Simulation summary

crystal, space group, functional, result
Ba2In2O5, P4/mmm, SCAN+rVV10, volume of the unit cell (Z = 1) 146.4 Å³
InGa₃BAs₅, R3m, PET-OMat-S (machine-learned potential), unit cell volume (hexagonal axes) 686.7 Å³; number of formula units Z 3